Simulation summary

optB88-vdW gives Sc2InAlN4 in C2/m (ε_[100] = -2.4%, uniaxial) a theoretical minimum direct band gap of 1.994 eV. DFT-r2SCAN gives HoB2C2 in P4/mbm a superconducting energy gap in the absence of 4f moments of 0.41 meV, a superconducting gap spread without 4f moments of 29 %, a London penetration depth in the absence of 4f moments of 45 nm, a SC coherence length (4f electrons treated as nonmagnetic) of 270 nm, a γ (with electron-phonon mass enhancement) of 3.0 mJ/(K² mol of formula units) and a spin-summed Fermi-level DOS of 0.17 per eV per atom. Stillinger-Weber (force field) gives Cd2Hg3Zn3S8 in P3m1 a lowest zone-center optical phonon frequency (negative if imaginary) of 25.73 cm⁻¹. PET-OMat-S (machine-learned potential) predicts that Zr4Ni7Ge6 in Im-3m has a formation energy per atom of -0.63 eV/atom.